Simulation summary

At the PBE level, Li₂CaSi₂O₆ (space group R-3) shows a cell volume V (hexagonal axes, 33 atoms) of 444.7 Å³. According to PBEsol, WTiSi (space group Pmmn) has a unit cell volume of 91.16 Å³ and a number of formula units Z of 2.